DFT results

According to DFT (PBEsol), N5VZr4 in R-3m has a near-Fermi-level density of states (DOS, window half-width ≈ 0.2 eV) of 0.449 states/eV per atom.